Simulation summary

* MnSn6 (Cmcm, #63): GGA-PBEsol volume per atom 24.2 Å^3/atom
* ordered Ba0.5Ca0.5AgAu (P-3m1, #164): r2SCAN meta-GGA volume per atom 25.7 Å^3/atom
* HfNi2Pd (P4/mmm, #123): r2SCAN meta-GGA bulk modulus K 197 GPa
* Y5BS4 (I4/m, #87): r2SCAN meta-GGA ε_2^inter(0.5 eV) 22, ε_2^inter(0.75 eV) 6.6, ε_2^inter(1 eV) 4.9, ε_2^inter(1.25 eV) 4.0, ε_2^inter(1.5 eV) 7.0, ε_2^inter(2 eV) 6.5
* Si(110) [Fd-3m]/RuTe2(100) [Pa-3] heterointerface, lattice match 2: r2SCAN+rVV10 with HSE06 band edges valence band offset of Si with respect to RuTe2 0.660 eV, conduction band offset of Si with respect to RuTe2 1.07 eV
* MnIn(BO3)2 (P-1, #2), at 300 K: r2SCAN+U cubic-to-harmonic force ratio in percent at classical thermal displacements 13, Γ_4ph as a percentage of Γ_total for heat-carrying phonons 4, off-diagonal contribution to lattice thermal conductivity in percent 2
* ordered Ga0.875Al0.125P (F-43m, #216): r2SCAN meta-GGA implicit (volume expansion) part of the temperature derivative of the energy gap at 300 K 0.02 meV/K, implicit (lattice dilation) part of the zero-point bandgap correction 8 meV, thermal expansion (TE) correction to the static-lattice bandgap at 300 K 10 meV
* ordered IrGa0.75Al0.25 (P4/mmm, #123): r2SCAN meta-GGA (remark: metallic, and in good metals electrons carry most of the heat) ratio of bulk modulus to shear modulus 3.20, longitudinal acoustic velocity 4.81 km s⁻¹, transverse sound velocity 2.26 km s⁻¹, Debye velocity 2.54 km s⁻¹, θ_Debye 316 K, amorphous limit of the lattice thermal conductivity 0.90 W m⁻¹ K⁻¹
* manganese monotelluride (F-43m, #216): r2SCAN+rVV10 energy of the rocksalt phase relative to this phase 28 meV atom⁻¹
* La4PdCu (P4/mcc, #124): r2SCAN meta-GGA La–Cu nearest-neighbor distance 3.15 angstrom, La–Pd nearest-neighbor distance 3.15 angstrom
* V12Al3Ge (Pmmm): r2SCAN meta-GGA magnetic moment per atom 0.00 μB/atom
* HfO2(110) [Pca2_1]/P2O5(100) [Pnma] interface: r2SCAN+rVV10 work of separation (WoS) 0.562 J/m2, shortest nearest-neighbour distance across the interface 2.24 angstrom, interface dipole barrier 0.327 eV
* Sr2CdIn3 (Cm, #8): r2SCAN meta-GGA theoretical energy gap 0.00 eV
* Nd2Cu2O5 (Pbam, #55): r2SCAN and HSE06 electronic contribution to the dielectric constant 5.24, ionic permittivity 14.5, optical index n 2.29, birefringence magnitude 0.120, R (below E_g) 0.153, optical polarizability 15.0 Å³ per formula unit
* ordered CoSe1.75S0.25 (R3, #146): r2SCAN meta-GGA D_calc 7.137 g/cc, average nearest-neighbor distance 2.365 angstrom, lattice constant a 8.111 angstrom, cell length c 10.05 angstrom, average distance between S and its 4 nearest neighbours 2.371 angstrom, average distance between Se and its 4 nearest neighbours 2.427 angstrom
* Ca6ZrS8 (Fm-3m, #225): r2SCAN meta-GGA energy separation between the two highest valence bands 0.00 eV
* KV5S8 (Cm, #8), at 600 K: r2SCAN meta-GGA intragrain lattice thermal conductivity along a for a grain size of 100 nm 1.1 W m⁻¹ K⁻¹, single-grain lattice thermal conductivity κ_l (b axis, 100 nm grain) 2.6 W m⁻¹ K⁻¹, c-axis lattice thermal conductivity of a single 100 nm grain 0.97 W m⁻¹ K⁻¹
* CeCr2Al20 (Fd-3m): r2SCAN meta-GGA Ce-site V_zz 0.00 ×10²¹ V/m², Cr-site V_zz -1.95 ×10²¹ V/m², electric field gradient asymmetry η at the chromium nucleus 0.00, unsigned quadrupole coupling constant (QCC) of Cr 7.08 MHz, highest-frequency Cr NQR line 3.54 MHz
* C3H8BrNPd (P2_1/c, #14): HSE06 hybrid DFT theoretical smallest valence-to-conduction band separation at the same k-point 4.36 eV, theoretical E_g^SOC 4.30 eV
* ordered Mg0.8Zn0.2Se (R3m, #160), vacant zinc site (Va_Zn): r2SCAN+rVV10 with HSE06 band edges (remark: further charges may be stable) free-to-bound emission linewidth at 300 K (electron capture in charge state -1) 0.40 eV
* C4H6ClN3Zn (P2_1/c, #14): r2SCAN+rVV10 bulk modulus K 22 GPa
* Ni4ZnSn (C2/m, #12): r2SCAN meta-GGA ε_2^inter(3 eV) 8.8, ε_2^inter(5 eV) 9.8
* calcium zinc oxysulfide (P6_3mc, #186): r2SCAN meta-GGA electron occupation of the 3d subshell per zinc atom 10, occupied Zn 3d band center relative to the valence band maximum -5.66 eV, electron occupation of the 2p subshell per oxygen atom 5.4, occupied O 2p band center relative to the valence band maximum -1.76 eV, electron occupation of the 3p subshell per sulfur atom 5.3, occupied S 3p band center relative to the valence band maximum -2.24 eV
* Ag3Au4 (I4/mmm, #139): r2SCAN meta-GGA 4d-projected local density of states at the Fermi level per eV per silver atom 0.048, 5d-projected local density of states at the Fermi level per eV per gold atom 0.068